| compound | symmetry | functional | result |
|---|---|---|---|
| CdIn$_{4}$Sb$_{4}$S | R3m | PET-OMAD-S (machine-learned potential) | unit cell volume (hexagonal axes) 982.6 Å³; number of formula units Z 3 |
| Li$_{31}$MnO$_{8}$SeCl$_{15}$ | Pm | r2SCAN meta-GGA | unit cell volume (Z = 1) 755.4 Å³ |
| GaSH | P1 | PBEsol+D3(BJ) | unit cell volume (6 atoms) 103.8 Å³ |
| V$_{3}$ZrS$_{3}$Se$_{5}$ | Cm | rev-vdW-DF2 | unit cell volume (24 atoms) 478.8 Å³; volume per atom 19.95 Å³ |
| BaAu2GaIn | F222 | HSE06 hybrid DFT | unit cell volume (20 atoms) 503.0 Å³; volume per atom 25.15 Å³ |
| ZnCdIn4O8 | F-43m | WC | unit cell volume 743.7 Å³; number of atoms in the cell 56; volume per atom 13.28 Å³ |
| Sb$_{4}$As$_{2}$Se$_{3}$ | C2/m | r²SCAN+rVV10 | unit cell volume (18 atoms) 498.1 Å³ |
| Pt$_{2}$CuAl$_{6}$ | P-3m1 | r2SCAN meta-GGA | unit cell volume 150.2 Å³; number of atoms in the cell 9; volume per atom 16.68 Å³ |